Simulation summary

Task: estimate the r2SCAN result for Ti<sub>2</sub>WZn (P4/mmm, tetragonal).
Answer: volume of the unit cell (4 atoms) 63.08 Å³